First-principles data

## YScO3 (space group Ibca, no. 73), Mg-for-Sc substitution (Mg_Sc), Wyckoff site 8b, x = 0.25, y = 0.25, z = 0.25, growth conditions minimizing the defect formation energy
r2SCAN with HSE06 band edges results
defect formation energy at the valence band maximum (q = +1): 1.46 eV
defect formation energy at the valence band maximum (q = 0): 1.84 eV
defect formation energy at the valence band maximum (q = -1): 2.86 eV

## spinel Y2MgS4, Al-for-Mg substitution (Al_Mg), at the allowed chemical potentials that minimize its formation energy
r2SCAN with HSE06 band edges results
remark: further charges may be stable
defect formation energy at the valence band maximum (q = +1): -2.00 eV
defect formation energy at the valence band maximum (q = 0): 0.73 eV